| compound | symmetry | case | method | result | experiment |
|---|---|---|---|---|---|
| rock-salt InN | Fm-3m, no. 225 | -2.4% equibiaxial strain in (110) | hybrid DFT (HSE06) | lowest optical phonon at the zone centre (negative if imaginary) 282.9 cm⁻¹ | - |
| CaCd2ZnSe4 | R3m, no. 160 | at a pressure of 1 GPa | hybrid DFT (HSE06) | lowest optical phonon at the zone centre (negative if imaginary) 17.83 cm⁻¹ | - |
| Mg3ZnO4 | P3m1, no. 156 | - | DFT (PBEsol) | lowest optical phonon at the zone centre (negative if imaginary) 92.11 cm⁻¹; mean lattice thermal conductivity at 300 K 37.98 W/(m K); lattice thermal conductivity across the c axis at 300 K 47.20 W/(m K); lattice thermal conductivity along the c axis at 300 K 19.53 W/(m K); mean lattice thermal conductivity at 300 K with a single isotope of each element 41.20 W/(m K) | - |
| Hf2Ti2Ru | R-3m | on the lattice of Ti2Nb2Ru | MACE-MPA-0 (machine-learned potential) | lowest optical phonon at the zone centre (negative if imaginary) 107.0 cm⁻¹ | - |
| Mg2Zn2S3Te | Amm2, no. 38 | uniaxial strain ε = -2.4% along [010] | DFT (PBEsol) | lowest optical phonon at the zone centre (negative if imaginary) 42.74 cm⁻¹ | - |
| MgZnSeS | P1, no. 1 | +1.2% equibiaxial strain in (001) | DFT (r2SCAN) | lowest optical phonon at the zone centre (negative if imaginary) 63.15 cm⁻¹; mean electronic relative permittivity 5.169; long-wavelength refractive index (mean over directions) 2.273 | - |
| HfNb3CN3 | Pm-3m, no. 221 | - | DFT (LDA) | lowest optical phonon at the zone centre (negative if imaginary) 132.1 cm⁻¹ | - |
| MgZrN2 | Pnma, no. 62 | - | DFT (PBEsol) | lowest optical phonon at the zone centre (negative if imaginary) 96.83 cm⁻¹; mean lattice thermal conductivity at 300 K 23.13 W/(m K); mean lattice thermal conductivity at 300 K with a single isotope of each element 23.86 W/(m K) | - |
| GeZr3O8 | I-42m, no. 121 | - | DFT (PBEsol) | lowest optical phonon at the zone centre (negative if imaginary) 135.2 cm⁻¹; mean lattice thermal conductivity at 300 K 4.404 W/(m K); lattice thermal conductivity across the c axis at 300 K 4.597 W/(m K); mean lattice thermal conductivity at 300 K with a single isotope of each element 4.431 W/(m K) | - |
| In2Ga4Te5Se | Cm, no. 8 | - | PET-OMAD-S+D3(BJ) (machine-learned potential) | lowest optical phonon at the zone centre (negative if imaginary) 34.73 cm⁻¹ | - |
| GaS | R-3m, no. 166 | - | BEEF-vdW | lowest optical phonon at the zone centre (negative if imaginary) 56.60 cm⁻¹ | - |
| La3NAs2 | Immm | - | DFT (r2SCAN) | lowest optical phonon at the zone centre (negative if imaginary) -170.9 cm⁻¹ | - |
| Mg2CdSc6In3 | C2/m, no. 12 | +2.4% biaxial strain in (100), no Poisson relaxation | PET-MAD-S 1.6 (machine-learned potential) | lowest optical phonon at the zone centre (negative if imaginary) 45.55 cm⁻¹ | - |
| Ni6BiSb | Cmmm | - | DFT (PBEsol) | lowest optical phonon at the zone centre (negative if imaginary) 66.25 cm⁻¹ | - |
| ZrPdAg2 | I4/mmm, no. 139 | - | hybrid DFT (HSE06) | lowest optical phonon at the zone centre (negative if imaginary) 104.7 cm⁻¹ | - |
| Hf2TiCoV4Ge4 | Amm2, no. 38 | - | DFT (r2SCAN) | lowest optical phonon at the zone centre (negative if imaginary) -35.33 cm⁻¹ | - |
| FePtNi10 | C2/m, no. 12 | uniaxial strain ε = -2.4% along [010] | SevenNet-0 (machine-learned potential) | lowest optical phonon at the zone centre (negative if imaginary) 86.89 cm⁻¹ | - |
| Ge2As2Te5 | P-3m1, no. 164 | uniaxial strain ε = -2.25% along [11-20] | r²SCAN+rVV10 | lowest optical phonon at the zone centre (negative if imaginary) -76.30 cm⁻¹ | - |
| NaBaSF | P4/nmm, no. 129 | - | N12 | lowest optical phonon at the zone centre (negative if imaginary) 63.72 cm⁻¹; mean electronic relative permittivity 3.589; long-wavelength refractive index (mean over directions) 1.895; birefringence (extraordinary less ordinary index) -0.074 | - |
| CaGe4O9 | C2 | - | DFT (PBEsol) | lowest optical phonon at the zone centre (negative if imaginary) 93.46 cm⁻¹; mean electronic relative permittivity 3.593; long-wavelength refractive index (mean over directions) 1.895 | - |
| CaB2SiO6 | R-3, no. 148 | +2% equibiaxial strain in (11-20) | DFT (PBEsol) | lowest optical phonon at the zone centre (negative if imaginary) 171.2 cm⁻¹; mean electronic relative permittivity 3.167; long-wavelength refractive index (mean over directions) 1.780 | - |
| α-B | R-3m, no. 166 | +1.2% equibiaxial strain in (0001) | DFT (r2SCAN) | lowest optical phonon at the zone centre (negative if imaginary) 484.0 cm⁻¹; mean electronic relative permittivity 8.989; long-wavelength refractive index (mean over directions) 2.998; birefringence (extraordinary less ordinary index) -0.433 | unstrained B (beta-rhombohedral, R-3m): electronic permittivity 8.4 (polycrystal, short-wavelength side of the 21 um absorption band); unstrained B (phase not stated): refractive index 3.4 |
| RuAu3 | Pm-3m | on the lattice of RuPt3 | PET-OMat-S (machine-learned potential) | lowest optical phonon at the zone centre (negative if imaginary) 112.8 cm⁻¹ | - |
| ZnHg2Te3 | I-4m2, no. 119 | - | PET-MAD-S 1.6 (machine-learned potential) | lowest optical phonon at the zone centre (negative if imaginary) 22.25 cm⁻¹; mean lattice thermal conductivity at 300 K 1.331 W/(m K); lattice thermal conductivity across the c axis at 300 K 1.505 W/(m K); lattice thermal conductivity along the c axis at 300 K 0.983 W/(m K); mean lattice thermal conductivity at 300 K with a single isotope of each element 1.342 W/(m K) | - |